Simulation summary

Mo6Ta9CsN18 (space group P-62m) was studied in r2SCAN+rVV10, where its density ρ equals 10.36 g/cm^3, its formation energy ΔEcp relative to the most competing phases equals 115 meV atom⁻¹, its cohesive energy equals 6.80 eV/atom and its DOS at EF equals 0.16 per eV per atom.
Within r2SCAN meta-GGA, Ag2Sc3 (space group I4/mmm) is found to have a density ρ of 5.55 g/cm^3.
Within a learned potential, amorphous Al29Si28Y26Ta17 oxide is found to have a density ρ of 4.358 g/cm^3, a total atomic number density of 74.838 atoms/nm³ and a mean cation coordination number of 5.074.
Within r2SCAN+rVV10, amorphous Sn39In38Hf23 oxide (remark: a learned potential made the glass) is found to have a density ρ of 7.309 g/cm^3, a Young's modulus E of 123.475 GPa, a mean cation coordination number of 5.870, an average bond length of 2.108 Å and a formation energy relative to the pure elements of -2.234 eV/atom.
amorphous Si50Ba33Ti17 oxide was studied in r2SCAN+rVV10 (remark: a learned potential made the glass), where its density ρ equals 3.86 g/cm^3.
Within r2SCAN+rVV10, a-In2O3–SiO2–Ga2O3–WO3 (41.8 mol% In2O3, 38.8 mol% SiO2, 7.5 mol% Ga2O3, 11.9 mol% WO3) (remark: a learned potential made the glass) is found to have a density ρ of 5.487 g/cm^3, a Young's modulus E of 82.612 GPa, a mean cation coordination number of 5.028, an average bond length of 1.993 Å and a formation energy relative to the pure elements of -2.170 eV/atom.
Mn2TaB4 (space group Immm) was studied in r2SCAN meta-GGA, where its density ρ equals 8.98 g/cm^3, its formation energy ΔEcp relative to the most competing phases equals -13 meV atom⁻¹, its cohesive energy equals 6.17 eV/atom and its DOS at EF equals 0.24 per eV per atom.
Cu4NiGe2S7 (space group C2) was studied in r2SCAN meta-GGA, where its density ρ equals 4.49 g/cm^3. Experiment gives it a density of 4.44 g/cm³ (monoclinic, calculated from X-ray cell).
Within r2SCAN+rVV10, a-Ga6Ge13Sb28Te53 (at.%) (remark: a learned potential made the glass) is found to have a density ρ of 5.76 g/cm^3.
Pd4In3GaSb4 (space group P-43m) was studied in r2SCAN meta-GGA, where its density ρ equals 8.32 g/cm^3, its formation energy ΔEcp relative to the most competing phases equals 61 meV atom⁻¹, its cohesive energy equals 3.44 eV/atom and its DOS at EF equals 0.36 per eV per atom.
C3H9ISn (space group P2_1/m) (under 4.5 GPa) was studied in r2SCAN+D3(BJ), where its density ρ equals 3.404 g/cm^3, its mean nearest-neighbor separation equals 1.280 Å and its volumetric strain equals -25.13 %.
LuScTe3 (space group Cmc2_1) was studied in r2SCAN+D3(BJ), where its density ρ equals 6.283 g/cm^3, its mean nearest-neighbor separation equals 2.892 Å, its lattice parameter along the a axis equals 4.210 Å, its unit-cell parameter b equals 20.83 Å, its c-axis lattice parameter equals 7.268 Å and its mean bond length between the Lu site and its 4 nearest neighbours equals 2.954 Å.